PBEsol gives Co4Rh5Zn in P4/mmm a magnetization M of 0.8 μB per atom.
r2SCAN+rVV10 gives KCrAs₂OSe₆ in #5 an electric field gradient (EFG) Vzz at potassium nuclei of -1.59 ×10²¹ V/m², a K quadrupolar asymmetry parameter ηQ of 0.36, a magnitude of CQ(K) of 2.32 MHz, a max. NQR freq. (K) of 1.19 MHz, an electric field gradient (EFG) Vzz at chromium nuclei of -0.87 ×10²¹ V/m² and a Cr quadrupolar asymmetry parameter ηQ of 0.59.
rev-vdW-DF2 gives Ge₄SF₆ in #146 an enthalpy of formation of -1.8 eV/atom.
r²SCAN predicts that Ta3Pd2S6 in P63/mmc has a V/N of 18 Å³/atom.
MACE-MPA-0 (machine-learned potential) predicts that NbCu2Al in P4mm has a min. optical phonon freq. at Γ (imag. as negative) of 136.9 1/cm.
r2SCAN+rVV10 shifted to the HSE06 gap gives TlBaPSe₄ in #11 a long-wavelength refractive index of 2.51, a clamped-ion dielectric permittivity ε(∞) of 6.32, a refractive index at 589 nm of 2.73, a Δn (long-wavelength limit) of 0.079, a birefringence value (Δn) at λ = 589 nm of 0.119 and a direct-transition absorption onset at α = 1 × 10⁴ cm⁻¹ of 2.52 eV.
HSE06 predicts that K₃NaP₂O₆F₂ in #164 has a calculated smallest direct band-gap energy Eg,dir of 6.51 eV and a calculated electronic band gap Eg with SOC included of 6.51 eV.
r2SCAN+U gives orthorhombic CaVO₃ in #62 a S11 at 0 K of 4.54 1/TPa, a S22 at 0 K of 4.26 1/TPa, a S33 at 0 K of 4.27 1/TPa, a S12 at 0 K of -1.38 1/TPa, a S13 at 0 K of -1.51 1/TPa and a S23 at 0 K of -0.87 1/TPa.
r2SCAN+rVV10 predicts that La4GeAs2S in P2/m has a V/N of 29 Å³/atom.
r2SCAN+rVV10 predicts that Pm3̄m YZn(110)/C2/m Y₂Si₂O₇(110) (remark: this method failed a lab check: work of separation) has a work of separation W_sep of 1.31 J m-2.
r²SCAN predicts that Y3CBi in Cmcm has an energy above the convex hull of 0.0 meV atom⁻¹, an atomisation energy per atom of 5.17 eV/atom, a density of 6.65 g cm⁻³ and a formation enthalpy with spin-orbit coupling of -0.703 eV/atom.
r²SCAN predicts that LiMgHf₂Rh₄ in #166 has a nearest-neighbour Hf–Rh distance of 2.66 Å, a nearest-neighbour Li–Rh distance of 2.71 Å and a nearest-neighbour Mg–Rh distance of 2.72 Å.
r²SCAN gives CaAg2F8 in I422 a hole effective mass in the ab plane of 2.7 m_e and an effective hole mass along the crystallographic c axis of 8.2 m_e.
r2SCAN+U predicts that YCu₃Pt₄O₁₂ in #204 has a N_4d(EF) of Y in states/(eV·Y atom) of 0.042, a N_3d(EF) of Cu in states/(eV·Cu atom) of 0.35, a N_5d(EF) of Pt in states/(eV·Pt atom) of 0.60 and a N_2p(EF) of O in states/(eV·O atom) of 0.11.
r²SCAN gives TaCoNiRh in #47 a logarithmic volume derivative of the magnetic moment of 1.86 and a B of 251 GPa.
PBEsol predicts that CaTaVO₆ in #8 has a harmonic mean of the directional hole effective masses of 5.250 m_e, a maximum zone-centre vibrational frequency of the computational cell of 989.4 1/cm, a polycrystalline shear modulus in the Voigt-Reuss-Hill approximation of 18.02 GPa, a modulus of elasticity (Hill average) of 43.13 GPa, a VRH Poisson's ratio of 0.197 and a polycrystalline longitudinal sound velocity of 3.365 km/s.